Simulation summary

At the rVV10 level, Sm4GaSbS9 [Aea2] shows a unit cell volume of 2819 Å³ and a number of formula units Z of 8. According to DFT-LDA, AlGaSb₂ [R3m] has a unit cell volume (hexagonal axes, 12 atoms) of 337.1 Å³. According to MACE-MPA-0 (machine-learned potential), TiHfPb₂O₆ [R3] (remark: doubtful: it relaxed to a cell whose proportions differ from the given one's by over 8%) has a unit cell volume (hexagonal axes, 30 atoms) of 553.4 Å³. At the r2SCAN meta-GGA level, Al₇As₅Sb₂ [I4̄m2] shows a unit cell volume (Z = 2) of 690.2 Å³. At the r2SCAN meta-GGA level, TaC₂ [P6/mmm] shows a unit cell volume of 27.41 Å³, a number of formula units Z of 1 and a volume per atom of 9.137 Å³. According to HSE06 hybrid DFT, Cs₂Al₂O₉P₂ [P1̄] has a unit cell volume (Z = 1) of 258.4 Å³. According to PBEsol+U, TaSrNO₂ [I4cm] has a unit cell volume of 259.4 Å³ and a number of atoms in the cell of 20. At the r2SCAN+rVV10 level, Co₄MoHf [F4̄3m] shows a unit cell volume (24 atoms) of 295.3 Å³ and a volume per atom of 12.30 Å³. At the r2SCAN meta-GGA level, Pb3SiC [Cm] shows a unit cell volume (Z = 4) of 527.5 Å³. According to DFT (PBEsol), NbSc₂MgO₆ [R32] has a unit cell volume (hexagonal axes, Z = 3) of 350.2 Å³. At the r2SCAN meta-GGA level, RhMnBaO₆ [P312] shows a unit cell volume (9 atoms) of 128.1 Å³. At the PBE+U level, In3Mn2FeO9 [Cmc21] shows a unit cell volume of 731.4 Å³, a number of formula units Z of 4 and a volume per atom of 12.19 Å³. According to MACE-MPA-0+D3(BJ) (machine-learned potential), BiSbTe2S [P2/m] has a unit cell volume (Z = 2) of 301.4 Å³. At the DFT (PBE) level, In₃TiO₆ [R3] shows a unit cell volume (hexagonal axes, Z = 3) of 381.6 Å³. According to rev-vdW-DF2, 2H-MoTe₂ has a unit cell volume (Z = 2) of 159.0 Å³. At the r2SCAN+D3(BJ)-ATM level, GaAg₂YS₄ [I4̄] shows a unit cell volume of 380.6 Å³ and a number of atoms in the cell of 16. According to DFT (PBEsol), La₂Ge₂Te [R3̄m] has a unit cell volume (hexagonal axes, 15 atoms) of 405.6 Å³. According to DFT (PBEsol), Mg₄Ge₃Se₅Te₂ [R3m] has a unit cell volume (hexagonal axes) of 939.4 Å³ and a number of formula units Z of 3. According to SevenNet-0 (machine-learned potential), Sn₂GeSi₅ [Cmm2] has a unit cell volume of 382.2 Å³, a number of atoms in the cell of 16 and a volume per atom of 23.89 Å³. At the r2SCAN+rVV10 level, BaLi₂As₂ [I4/mmm] shows a unit cell volume of 217.3 Å³ and a number of formula units Z of 2. According to DFT (PBEsol), VTaN [P3m1] has a unit cell volume of 35.43 Å³, a number of atoms in the cell of 3 and a volume per atom of 11.81 Å³. According to r2SCAN meta-GGA, RhPt6Sb [P4/mmm] has a unit cell volume of 126.5 Å³ and a number of formula units Z of 1. At the DFT (PBE) level, half-Heusler BiPtLu [F4̄3m] shows a unit cell volume (12 atoms) of 297.6 Å³. According to PBE+D3(BJ), AlB5P6 [Amm2] has a unit cell volume (24 atoms) of 391.7 Å³ and a volume per atom of 16.32 Å³.